{"compound": "Sr2Au3Sn", "space_group": "Imm2", "method": "DFT-r2SCAN", "400–700 nm absorption cross section per volume of a sphere in water in the small-particle limit [μm²/μm³]": 33, "700–1350 nm absorption cross section per volume of a sphere in water in the small-particle limit [μm²/μm³]": 9.1}
{"compound": "RbInThBr6", "space_group": "P-31c", "method": "r²SCAN+rVV10", "average QTAIM charge of Rb [e]": 0.87, "average QTAIM charge of In [e]": 0.76, "average QTAIM charge of Th [e]": 2.45, "average QTAIM charge of Br [e]": -0.68}